Calculated properties

ScSiTe3 [P-31m, #162], at 300 K by r²SCAN+rVV10 → lattice thermal conductivity along the a axis within a single 100 nm grain 3.8 W/(m K), intragranular κ_lat along the b axis (grain size 100 nm) 3.8 W/(m K), intragranular κ_lat along the c axis (grain size 100 nm) 0.74 W/(m K)
LiRaLaS3 [Pnma, #62] by r²SCAN+rVV10 → electric field gradient V_zz at Li -0.051 ×10²¹ V/m², electric field gradient asymmetry η at the lithium nucleus 0.38, magnitude of the Li quadrupole coupling constant 0.049 MHz, highest Li NQR frequency 0.025 MHz, electric field gradient V_zz at Ra -4.02 ×10²¹ V/m², electric field gradient asymmetry η at the radium nucleus 0.91
Ba2Mg6Ag3 [P-62m] by r²SCAN → bulk modulus 31 GPa
Ruddlesden-Popper Ba2ZrO4, +6.75% shear strain between [110] and [001] by PBE0 → calculated bandgap 5.3 eV
IrTaO4 [I41md] by r²SCAN → average energy of the polar longitudinal-optic modes 50 meV
CoAuSe2 [P6_3/mmc, #194] by r²SCAN → ω_p 0.44 eV, Fermi velocity v_F (rms) 1.72 ×10⁵ m/s, ρ·λ 470 ×10⁻¹⁶ Ω m², lowest plasma frequency ω_p 0.39 eV, largest principal value of ω_p 0.52 eV, ρλ along the most favorable axis 345 ×10⁻¹⁶ Ω m²
Rb3SrMg2F9 [P-3m1, #164] by r²SCAN → magnitude of the Mg quadrupole coupling constant 0.651 MHz, highest Mg NQR frequency 0.195 MHz
W2CoIr5 [Amm2, #38] by r²SCAN → mean W Bader volume 12.2 Å3, mean Co Bader volume 10.1 Å3, mean Ir Bader volume 15.6 Å3
YTa3N6 [P2_1/m, #11], point defect Va(Y)⁰, Y-rich by r²SCAN → formation enthalpy 7.8 eV
LiSc(IO3)4 [P-1, #2] by r²SCAN+rVV10 → electron effective mass at 10° from the c axis 0.83 m_0, m_e* at 7° from the (010) plane normal 1.2 m_0, electron effective mass at 7° from the normal to the bc plane 1.8 m_0
ZrSnS4 [C2/m, #12] by r²SCAN+rVV10 → electron affinity of the monolayer 6.28 eV, layer thickness d (between outermost atomic centres) 2.91 angstrom, layer strain upon isolation from the bulk 0.0 %, bulk interlayer spacing 5.93 angstrom, nearest atom-pair distance across the interlayer gap 3.67 angstrom
MnFePdNi5 [Amm2] by GGA-PBEsol → bulk modulus 212 GPa